Simulation summary

Within r²SCAN with HSE06 band edges, a Se-on-As substitution (Se_As) in MgAs2 (#98) (growth conditions giving the lowest defect formation energy) is found to have a ΔHf (EF = E_VBM + Eg/2) of 1.47 eV. A S vacancy (V_S) in Zn2SeS (#115) (growth conditions giving the lowest defect formation energy) was studied in r²SCAN with HSE06 band edges (remark: further charges may be stable), where its ΔHf (EF = E_VBM + Eg/2) equals 1.91 eV. Within r²SCAN with HSE06 band edges, a S self-interstitial (S_i) in alpha-YSF (growth conditions giving the lowest defect formation energy) (remark: further charges may be stable) is found to have a ΔHf (EF = E_VBM + Eg/2) of 3.78 eV. Al on Zn's site in HgZnS2 (Pmn21) (in the growth that favours it most) was studied in r²SCAN with HSE06 band edges, where its ΔHf (EF = E_VBM + Eg/2) equals -0.13 eV. O on Cl's site in Na3OCl (Pm-3m) (in the growth that favours it most) was studied in r²SCAN with HSE06 band edges, where its ΔHf (EF = E_VBM + Eg/2) equals 0.83 eV. Within r²SCAN with HSE06 band edges, Mg on Ca's site in CaMg3GeN4 (Cm) (in equilibrium with the phases into which the crystal would decompose) is found to have a ΔHf (EF = E_VBM + Eg/2) of 1.15 eV. An O self-interstitial (O_i) in HfBa2O4 (#139) (growth conditions giving the lowest defect formation energy) was studied in r²SCAN with HSE06 band edges, where its ΔHf (EF = E_VBM + Eg/2) equals 1.57 eV. Within r²SCAN with HSE06 band edges, an O self-interstitial (O_i) in TiPdO4 (#109) (chemical potential limit: equilibrium with host decomposition phases) (remark: further charges may be stable) is found to have a ΔHf (EF = E_VBM + Eg/2) of 2.14 eV.